Simulation summary

crystal  symmetry  case  method  remark  result
Zn(AsF6)2  P-1, No. 2  hole-type charge carriers  r²SCAN + SOC  The holes are so heavy that they may hop rather than move in bands, which the calculation assumes  Seebeck coefficient at 600 K (doping 1e+18 per cm³) 853 μV/K; Seebeck coefficient at 600 K (doping 1e+19 per cm³) 655 μV/K; Seebeck coefficient at 600 K (doping 1e+20 per cm³) 457 μV/K; Seebeck coefficient at 600 K (doping 1e+21 per cm³) 258 μV/K
ordered Hf0.25Zr0.75Al2  R3m, No. 160  -  r2SCAN  -  states at the Fermi level 0.20 per eV per atom
YScO3  Pnma  N on O's site, site 8d at 0.19 0.57 0.69  r²SCAN with HSE06 band edges  further charges may be stable  transition level above valence band (+3/+2) 0.95 eV; transition level below conduction band (+3/+2) 5.38 eV; transition level above valence band (+2/+1) 1.64 eV; transition level below conduction band (+2/+1) 4.69 eV; transition level above valence band (+1/0) 1.76 eV; transition level below conduction band (+1/0) 4.57 eV
MnInZrS3  Cmcm, No. 63  -  r2SCAN  -  elastic constant (C44) 10.6 GPa; elastic constant (C55) 29.9 GPa; elastic constant (C66) 19.7 GPa
Tl deposited on 4H-SiC (0001)  -  -  r2SCAN  -  interface energy 2.36 J/m²
La3MoAs5  P63/mcm  -  r²SCAN+rVV10  -  net magnetic moment 0.15 μB per atom
Li6ZnO4  P4_2/nmc, No. 137  -  r2SCAN  -  rms displacement along one axis at 0 K (Li) 0.078 Å; rms displacement along one axis at 0 K (Zn) 0.041 Å; rms displacement along one axis at 0 K (O) 0.056 Å
CuMnSn2Se5  Cmc2_1, No. 36  -  r2SCAN  -  plasma frequency 2.05 eV; rms Fermi velocity 2.93 ×10⁵ m/s; resistivity times mean free path 36.5 ×10⁻¹⁶ Ω m²; lowest plasma frequency 1.40 eV; highest plasma frequency 2.51 eV; resistivity times mean free path along best axis 23.9 ×10⁻¹⁶ Ω m²
SbOSe  C2, No. 5  T = 300 K  r²SCAN+rVV10  -  median speed (heat carriers along the worst direction) 0.99 km/s; median lifetime (heat carriers along the worst direction) 6.4 ps
ordered W0.75Mo0.25Te2  P-6m2, No. 187  -  r²SCAN + SOC  The undoped crystal's own electrons and holes change the coefficient by 10 μV/K or more up to 10¹⁸ per cm³ at 600 K and up to 10¹⁹ at 900 K, and the second set's often at heavier doping and lower temperature too. Those values hang on the gap, and on giving electrons and holes the same relaxation time. r2SCAN usually makes a gap too narrow  undoped Seebeck coefficient (a, 600 K) 52 μV/K
BeZn3Se4  P-43m, No. 215  -  r2SCAN  -  volume 21.3 Å³ per atom
ordered Ba1.5Sr0.5MgSi2O7  Cm, No. 8  -  r2SCAN  -  quadrupole coupling size (Mg) 9.62 MHz; highest NQR line (Mg) 2.87 MHz